Calculated properties

With DFT (r2SCAN), we obtain for Sc₂V₄Ge₃C₃ in C2/c a states at the Fermi level per eV per atom of its element (Sc 3d) of 0.43, a states at the Fermi level per eV per atom of its element (V 3d) of 1.25, a states at the Fermi level per eV per atom of its element (Ge 4s) of 0.028, a states at the Fermi level per eV per atom of its element (Ge 4p) of 0.19 and a states at the Fermi level per eV per atom of its element (C 2p) of 0.067.